Cu2SnS3 [Cmc21] was studied in r2SCAN, where its unit cell volume (Z = 4) equals 479.9 Å³.

SrLuF5 [C2/c] was studied in HSE06, where its conventional cell volume (Z = 4) equals 378.7 Å³.

Within PET-OMat-S (machine-learned potential), InGaSb2 [Pmn21] is found to have a unit-cell volume (8 atoms) of 265.8 Å³.

MgH2F4 [Fdd2] was studied in r2SCAN+rVV10, where its cell volume V equals 486.6 Å³ and its number of atoms in the cell equals 56.

Within PET-OMAD-S (machine-learned potential), CuInTe2 [I-42d] is found to have a volume of the unit cell (16 atoms) of 475.9 Å³.

Within r2SCAN, LaW2N3 [I-4m2] is found to have a cell volume V (Z = 4) of 347.0 Å³.

Within SevenNet-l3i5 (machine-learned potential), Rb3Ta2NbO9 [P-3m1] is found to have a unit-cell volume (Z = 1) of 203.8 Å³.

Within r2SCAN, Ti2CuZn [Cmmm] is found to have a unit cell volume (Z = 2) of 119.5 Å³.

ZnSnSe [P3m1] was studied in r2SCAN+SOC, where its volume of the conventional unit cell (3 atoms) equals 67.42 Å³ and its volume per atom equals 22.47 Å³.

Within PBEsol+D3(BJ), MgSnO2 [I4mm] is found to have a unit cell volume of 132.0 Å³ and a number of formula units Z of 2.

Within r2SCAN+rVV10, BaAgP7 [P21/m] is found to have a volume of the conventional unit cell of 449.3 Å³ and a number of atoms in the cell of 18.

Within r2SCAN, ScNiAl2 [Cmcm] is found to have a unit cell volume of 252.2 Å³ and a number of formula units Z of 4.

Within PET-OMat-S (machine-learned potential), WRh [Pmma] is found to have a conventional cell volume (Z = 2) of 59.72 Å³ and a volume per atom of 14.93 Å³.

Within r2SCAN, Zr10Al3Sb3 [Fmm2] is found to have a unit-cell volume (64 atoms) of 1368 Å³.

Within PBEsol, RbBaHgSb [F-43m] is found to have a unit cell volume of 572.5 Å³ and a number of formula units Z of 4.

PbGeAs4Te8 [Cm] was studied in r2SCAN+rVV10, where its conventional cell volume equals 826.3 Å³, its number of atoms in the cell equals 28 and its volume per atom equals 29.51 Å³.

Rb2AgIrCl6 [I4/m] was studied in r2SCAN, where its cell volume equals 511.3 Å³ and its number of atoms in the cell equals 20.

Bi12ZnO20 sillenite was studied in r2SCAN, where its unit cell volume equals 1027 Å³ and its number of atoms in the cell equals 66.

MgCd2HgSe4 [Cm] was studied in SevenNet-l3i5+D3(BJ) (machine-learned potential), where its unit cell volume equals 452.3 Å³, its number of formula units Z equals 2 and its volume per atom equals 28.27 Å³.

Li11Sm2Ir3 [P4/mmm] was studied in r2SCAN, where its volume of the unit cell (16 atoms) equals 313.4 Å³.

Within r2SCAN, GdYGe2 [Amm2] is found to have a unit cell volume of 184.5 Å³, a number of atoms in the cell of 8 and a volume per atom of 23.06 Å³.

Within r2SCAN+rVV10, KZrSe2 [P63/mmc] is found to have a unit cell volume of 399.8 Å³ and a number of formula units Z of 4.

vacancy-ordered double perovskite K2TiCl6 [Fm-3m] was studied in r2SCAN+rVV10, where its conventional cell volume equals 908.3 Å³ and its number of atoms in the cell equals 36.

Pb4SeTe3 [Pmmm] was studied in r2SCAN, where its unit cell volume (8 atoms) equals 268.5 Å³.